According to DFT (r2SCAN), the mercury zirconium nitride Hg<sub>2</sub>Zr<sub>5</sub>N<sub>4</sub> (space group R-3m, No. 166) has a states at Fermi level of 0.288 per eV per atom. At the DFT (r2SCAN) level, ScRh3H2 (space group R3m) shows a states at Fermi level of 0.50 per eV per atom.